DFT results

formula	symmetry	theory	volume [Å³/atom]
tetragonal BrCe2O	I-4m2, #119	r²SCAN+rVV10	24.4
rhombohedral rubidium hexafluorotantalate	R-3m, #166	PBE	18.7